Computed values

Compound, Space group, Method, Remark, Net magnetic moment [μB/formula unit]
tetragonal ScAgSe2, "P-42_1m, #113", r2SCAN meta-GGA, -, 0.00
monoclinic In4Mg7La3, "C2/m, #12", r2SCAN meta-GGA, -, 0.00
CoSn2O5, Cmcm, r2SCAN+U, -, 0.00
Zr2VS4Se2, Cm, vdW-DF2, another spin order may be lower, 1.07
monoclinic NbCoF7, "P2_1/m, #11", PBE+U, another spin order may be lower, 3.00
orthorhombic V5LaP3, "Cmcm, #63", DFT (PBE), -, 0.00
tetragonal CuNi2MnN, "P4/mmm, #123", optB86b-vdW, not the ground state, 3.75
hexagonal Be2Y, "P6/mmm, #191", r2SCAN meta-GGA, -, 0.00
triclinic CaSrP2Se6, "P-1, #2", HSEsol, -, 0.00
rhombohedral Mn12Ge5, "R32, #155", r2SCAN meta-GGA, -, 29.02
CuV2O6, P-1, DFT (PBEsol), -, 1.00
Ge3SiO8, P3221, r2SCAN meta-GGA, -, 0.00
tetragonal Ta2CN, "P4/mmm, #123", r2SCAN meta-GGA, -, 0.00
rutile IrO2, -, r2SCAN meta-GGA, -, 0.00
rhombohedral IrCu2Br6, "R-3, #148", rVV10, another spin order may be lower, 0.98
tetragonal InSc3BaN2, "P4/nmm, #129", r2SCAN meta-GGA, -, 0.00